Computed values

According to DFT (PBE), tetragonal YPd2Si2 (I4/mmm) has a unit cell volume (10 atoms) of 172.1 Å³ and a volume per atom of 17.21 Å³.
According to DFT (r2SCAN), orthorhombic LaAlTa2O8 (Cmmm) has a unit cell volume (24 atoms) of 299.0 Å³ and a volume per atom of 12.46 Å³.
According to r²SCAN+D3(BJ), rhombohedral SbN9 (R-3) has a unit cell volume (hexagonal axes) of 841.4 Å³ and a number of atoms in the cell of 60.
According to SevenNet-0 (machine-learned potential), cubic TaCo2 (Fd-3m) has a unit cell volume (Z = 8) of 305.1 Å³.